Q: What does r2SCAN with spin–orbit coupling give for Bi3SeS3 [P21/m] (remark: The undoped crystal's own electrons and holes change the coefficient by 10 μV/K or more up to 10²¹ per cm³ at 300 K, up to 10²¹ at 600 K and up to 10²¹ at 900 K, and the second set's often at heavier doping and lower temperature too. Those values, of which some even have their sign reversed, hang on the overlap, and on giving electrons and holes the same relaxation time. r2SCAN can close a real gap. HSE06 gives these bands no gap)?
A: The number density of carriers of each sign without doping at 300 K is 1.7e+21 cm^-3, the number density of carriers of each sign without doping at 600 K is 1.7e+21 cm^-3 and the number density of carriers of each sign without doping at 900 K is 1.8e+21 cm^-3.

Task: estimate the HSE06 with spin–orbit coupling result for electrons in the conduction band of Sc2SnTe4 [C2/m, #12].
Answer: thermoelectric power at 600 K and a carrier density of 1e+18 cm⁻³ -156 μV/K, thermoelectric power at 600 K and a carrier density of 1e+19 cm⁻³ -339 μV/K, thermoelectric power at 600 K and a carrier density of 1e+20 cm⁻³ -203 μV/K and thermoelectric power at 600 K and a carrier density of 1e+21 cm⁻³ -66 μV/K

Q: What does DFT-r2SCAN give for Ba2GaO6Sb [Fm-3m, #225]?
A: The frequency of the strongest IR mode is 223 cm⁻¹, the integrated IR intensity (strongest peak) is 3455 km/mol, the ΣI_IR is 8374 km/mol and the highest polar longitudinal optical phonon frequency is 671 cm⁻¹.

Task: estimate the DFT-r2SCAN result for Al2AuCuTe4 [I-4, #82].
Answer: powder SHG coefficient 52.1 pm/V, maximum SHG coefficient d for parallel pump and harmonic polarizations 71.1 pm/V and Miller δ 0.089 pm/V